First-principles data

* KPuBr4 (C2/m): r²SCAN+rVV10 spontaneous magnetization 0.27 T
* Sr2Ag3InSn4 (P-4m2): DFT (r2SCAN) formation energy -0.40 eV per atom
* P4/nmm Ta2Se(001) on Fm-3m Ir(111): r²SCAN+rVV10 ideal work of separation (W_sep) 1.41 J/m², shortest interatomic distance across the interface 2.47 angstrom, work function difference (Ta2Se minus Ir) -1.85 eV
* HoBe3As3 (R-3): r²SCAN shifted to the HSE06 gap (remark: 4f levels left out) calculated blueshift of the absorption onset from the bandgap 0.90 eV, direct absorption edge (α = 10 μm⁻¹) 2.16 eV, direct-transition absorption coefficient α(589 nm) 7.8 per μm, maximum theoretical PV efficiency for a 0.5-micrometer-thick absorber (direct absorption only) 9.9 %